Calculated properties

Ta$_3$CrGa$_2$C$_2$ (P3m1); r²SCAN; total magnetic moment per formula unit 0.00 Bohr magnetons
monoclinic AlNbO$_4$ (C2/m); r²SCAN; total magnetic moment 0.00 μB per formula unit
AlCrP2O2N4 (P21/m); r²SCAN; magnetic moment per formula unit 0.00 μB
Cu$_5$CdVO$_6$ (Cc); r²SCAN; net magnetic moment 0.00 μB/formula unit
Ni$_9$O$_{14}$ (R3); r2SCAN+U (remark: the magnetic order is undecided); total magnetic moment per formula unit 8.00 μB
TiNb2C (Cmmm); r2SCAN+rVV10; total magnetic moment 0.00 μB per formula unit
La2HfO5 (Pnma); r²SCAN; total spin moment 0.00 μB per formula unit
Ta$_2$Nb$_4$GaAl$_3$ (Immm); r2SCAN+rVV10; net moment 0.00 μB/formula unit
IrB$_3$S$_3$ (Cmc2$_1$); GGA-PBEsol; magnetic moment 0.00 μB per formula unit
SrSi$_2$ (P$\bar{3}$m1); GGA-PBE; magnetic moment per formula unit 0.00 μB
LiPO$_2$F$_2$ (P$\bar{4}$2$_1$m); r²SCAN; net moment per formula unit 0.00 μB
NbRu$_2$Al$_6$ (Fmmm); GGA-PBEsol (remark: another spin order may be lower); magnetic moment 0.58 μB per formula unit
Mn$_2$FeSn$_3$ (Cmmm); r²SCAN; net moment per formula unit 0.00 μB
Li$_2$MnSiSe$_4$ (I$\bar{4}$2m); r2SCANh (remark: another spin order may be lower); magnetic moment 5.00 μB per formula unit
(CO$_2$)$_3$(BCl$_3$) (R3); r2SCAN+rVV10; magnetic moment 0.00 μB per formula unit
CrNiF6 (R-3); r²SCAN; total magnetic moment per formula unit 0.00 Bohr magnetons
Li$_4$Cd$_2$SnGeO$_8$ (Pm); r²SCAN; net moment 0.00 μB/formula unit
Ba$_2$MgBe$_3$P$_4$ (C222); r2SCAN+rVV10; total magnetic moment 0.00 μB per formula unit
PbLa2Sb2Te3 (Cmcm); r2SCAN+rVV10; net moment per formula unit 0.00 μB
BaMg2SbAs (Pnma); HSE06+D3; total magnetic moment 0.00 μB per formula unit
Pd$_8$InTe$_2$ (C2/m); r²SCAN; total magnetic moment 0.00 μB/formula unit
La$_5$Pb$_3$Se (P6$_3$/mcm); r²SCAN; total magnetic moment 1.0 μB/formula unit
Bi2FeAlO6 (R3); DFT-LDA (remark: not the ground state); magnetic moment 5.0 μB per formula unit
LuMoBO$_6$ (P2$_1$); r2SCAN+rVV10; total magnetic moment 0.00 μB per formula unit
Tl4SnS3 (I4/mcm); r2SCAN+rVV10; total magnetic moment per formula unit 0.00 μB
Cu3SiAsSe3 (Pmn21); r²SCAN; total magnetic moment per formula unit 0.00 μB
Na$_4$Lu$_3$FeO$_8$ (C2/m); r2SCAN+U; magnetic moment 0.00 μB per formula unit
RbLiF$_2$ (Fd$\bar{3}$m); GGA-PBE; net moment 0.00 μB/formula unit
PtZn2Al (P63/mmc); r²SCAN; net moment 0.00 μB/formula unit
GdPd$_2$Ga$_3$ (P6/mmm); PBEsol+SOC (remark: other calculations of this phase find no net moment); total magnetic moment 6.98 μB/formula unit
FePtNi$_2$ (P$\bar{3}$m1); AM05 (remark: another spin order may be lower); magnetic moment 4.31 μB per formula unit
Ca$_4$Y$_2$Mn$_3$Al$_9$ (P$\bar{3}$m1); r²SCAN; magnetic moment 0.00 μB per formula unit